Calculated properties

Compound & Symmetry & Theory & Result \\
\hline
Ba2Cu4USe6 & P21/c & r²SCAN & m$_e$* (DOS) 2.9 m_0; effective density of states in the conduction band at 300 K 1.2e+20 per cm³; energy of the next same-spin conduction band above the lowest conduction band 0.00 eV; spin splitting between the conduction band edges 0.56 eV; m$_h$* 2.8 m_0; valence band DOS mass 2.0 m_0 \\
RbCrCl3 & P-1 & r2SCAN+U+rVV10 & m$_e$* (DOS) 11 m_0; effective density of states in the conduction band at 300 K 9e+20 per cm³; energy of the next same-spin conduction band above the lowest conduction band 0.02 eV; m$_h$* 28 m_0; valence band DOS mass 16 m_0; N$_V$ (300 K) 1.6e+21 per cm³ \\
AgBiS$_3$Sn & P2$_1$/m & r2SCAN+rVV10 & m$_e$* (DOS) 1.2 m_0; effective density of states in the conduction band at 300 K 3.4e+19 per cm³; energy of the next conduction band above the lowest one 0.13 eV; m$_h$* 0.56 m_0; valence band DOS mass 1.2 m_0; N$_V$ (300 K) 3.2e+19 per cm³ \\
Cl$_2$O$_3$RbSeY & P$\bar{1}$ & r²SCAN & m$_e$* (DOS) 8.6 m_0; effective density of states in the conduction band at 300 K 6.4e+20 per cm³; energy of the next conduction band above the lowest one 0.00 eV; m$_h$* 7.9 m_0; valence band DOS mass 7.0 m_0; N$_V$ (300 K) 4.6e+20 per cm³ \\
BiBr$_8$CsPb$_2$ & P2/m & r2SCAN+rVV10 & m$_e$* (DOS) 2.5 m_0; effective density of states in the conduction band at 300 K 1e+20 per cm³; energy of the next conduction band above the lowest one 0.14 eV; m$_h$* 0.98 m_0; valence band DOS mass 0.96 m_0; N$_V$ (300 K) 2.4e+19 per cm³ \\
Cu$_3$La$_6$O$_{16}$Sr$_2$Ti & Cmmm & r²SCAN & m$_e$* (DOS) 5.3 m_0; effective density of states in the conduction band at 300 K 3.1e+20 per cm³; energy of the next same-spin conduction band above the lowest conduction band 0.00 eV; m$_h$* 4.5 m_0; valence band DOS mass 6.0 m_0; N$_V$ (300 K) 3.7e+20 per cm³ \\
Ca$_2$NiO$_6$Po & P2$_1$/c & r2SCAN+U & m$_e$* (DOS) 0.72 m_0; effective density of states in the conduction band at 300 K 1.5e+19 per cm³; energy of the next same-spin conduction band above the lowest conduction band 0.55 eV; m$_h$* 1.3 m_0; valence band DOS mass 2.3 m_0; N$_V$ (300 K) 8.9e+19 per cm³ \\
CsRbGa2Cl8 & R-3 & r2SCAN+rVV10 & m$_e$* (DOS) 0.59 m_0; effective density of states in the conduction band at 300 K 1.1e+19 per cm³; energy of the next conduction band above the lowest one 0.55 eV; m$_h$* 9.6 m_0; valence band DOS mass 14 m_0; N$_V$ (300 K) 1.3e+21 per cm³ \\